Within r²SCAN+U, monoclinic ZnVO(PO4) in C2/c, #15 is found to have a vibrational Helmholtz energy A_vib at 50 K of 83 meV per atom, a vibrational Helmholtz energy A_vib at 100 K of 82 meV per atom, a vibrational Helmholtz energy A_vib at 200 K of 73 meV per atom, a vibrational Helmholtz energy A_vib at 298 K of 57 meV per atom, a vibrational Helmholtz energy A_vib at 600 K of -23 meV per atom and a vibrational Helmholtz energy A_vib at 1000 K of -183 meV per atom.

Within DFT-r2SCAN, monoclinic In2Zr2TiS6 in C2/m, #12 is found to have a per-atom electron population of the occupied S(3p) states of 4.6 and a centre of gravity of the occupied S 3p states with respect to the Fermi energy of -4.11 eV.

orthorhombic Ti2FeIr2CuGa2 in I222, #23 was studied in optPBE-vdW (remark: doubtful: it includes the strain energy of another functional's geometry), where its formation energy per atom equals -0.5 eV atom⁻¹.

the Pm-3m CuAu3(100)/P4_2/nmc ZrO2(001) interface was studied in r²SCAN+rVV10, where its shortest interatomic distance across the interface equals 1.98 Å and its potential step due to the interface dipole equals 0.40 eV.

Within r²SCAN+U+rVV10, orthorhombic V3O7 in Pmmn, #59 is found to have a mean Bader charge on vanadium atoms of 2.26 e and a mean Bader charge on oxygen atoms of -0.97 e.

inverse weberite MnVF5·2H2O was studied in DFT-HSE06, where its max abs(m) in Mn atomic spheres equals 4.30 μB and its max abs(m) in V atomic spheres equals 1.54 μB.

Within DFT-r2SCAN, tetragonal Ca4ZnIn3 in P4/mmm, #123 is found to have a G of 24.5 GPa, an elastic modulus of 60.4 GPa, a transverse contraction ratio of 0.23, a mass per unit volume of 4.33 g/cm^3, a bulk modulus B of 37.9 GPa and an A^U of 2.0.

Cu3Au(111) on Co-ended CoSi(111) (FeSi structure) was studied in r²SCAN+rVV10, where its reversible work per unit area to separate the interface into two free surfaces equals 2.69 J/m², its work of adhesion (capped at twice the metal surface energy) equals 2.69 J/m², its θc equals 49 degrees and its interlayer distance at the interface equals 1.53 Å.

monoclinic CuTi2O2(PO4)2 in P2_1/c, #14 was studied in DFT-r2SCAN, where its convex hull distance ΔE_hull equals 0.0 meV per atom, its cohesive energy equals 5.81 eV atom⁻¹ and its mass per unit volume equals 3.74 g/cm^3. In the lab, it shows a density of 3.729 g/cm³ (α, powder, calculated from X-ray cell, X-ray diffraction).

Within r²SCAN+rVV10, orthorhombic BaSmAuTe3 in Cmcm, #63 is found to have an average electron effective mass of 0.69 m_0.

Within r²SCAN with spin–orbit coupling, hole carriers in orthorhombic SiS in Cmc2_1, #36 (remark: The undoped crystal's own electrons and holes change the coefficient by 10 μV/K or more up to 10¹⁹ per cm³ at 600 K and up to 10¹⁹ at 900 K, and the second set's often at heavier doping and lower temperature too. Those values, of which some even have their sign reversed, hang on the gap, and on giving electrons and holes the same relaxation time. r2SCAN usually makes a gap too narrow. HSE06 gives these bands a gap of 0.83 eV) is found to have a thermopower S with 1e+18 carriers/cm³ at 600 K of 57 μV/K, a thermopower S with 1e+19 carriers/cm³ at 600 K of 325 μV/K, a thermopower S with 1e+20 carriers/cm³ at 600 K of 169 μV/K and a thermopower S with 1e+21 carriers/cm³ at 600 K of 49 μV/K.

Mo2WPt6CuNi2 in Cmmm was studied in DFT-HSE06, where its formation energy per atom equals -0.2 eV atom⁻¹.

Within DFT-r2SCAN, monoclinic Gd11Y5O24 in C2, #5 is found to have a r.m.s. amplitude of vibration of oxygen parallel to the a axis at 298 K of 0.077 Å, an rms displacement u_rms of O along [010] at T = 298 K of 0.077 Å and an O c-axis RMS displacement at 298 K of 0.077 Å.

Within DFT-PBEsol, a gallium-for-beryllium substitution in tetragonal BeZn3Se4 in I-42m, #121 (1 of 4 replaced) is found to have an energy of substitution of 1.7 eV.

Within DFT-HSE06, RbSn2(AsO4)3 in R-3c is found to have a theoretical band gap of 4.2 eV.

Within DFT-r2SCAN, a defect pair of a sulfur-for-oxygen substitution and a sulfur-for-oxygen substitution in β-Ga2O3 in C2/m, #12 is found to have an ε(0/+2) − Ev of 1.24 eV.